Q: What does r2SCAN with HSE06 band edges give for the Ta_{Zr} defect in m-ZrO2?
A: The lattice relaxation energy for hole capture by the 0 charge state is 0.70 eV, the mean phonon energy ħω for hole capture at q = 0 is 81 meV, the lower bound on the electron–phonon coupling strength (Huang–Rhys S) for hole capture at defect charge 0 is 8.7, the classical nonradiative hole-trapping barrier (defect charge 0 before capture) is 4.63 eV, the peak photon energy emitted if hole capture by the 0 charge state is radiative is 3.60 eV and the emission FWHM at room temperature for hole capture in charge state 0 is 0.59 eV.

Task: estimate the r2SCAN with HSE06 band edges result for the C_{O} defect in Cu2WO4 [P-1] (site 2i at 0.13 0.66 0.6).
Answer: dFC (electron capture, initial charge state 0) 0.34 eV, average vibrational quantum for electron capture by a centre of charge 0 46 meV and emission linewidth at room temperature for electron capture by the 0 charge state 0.35 eV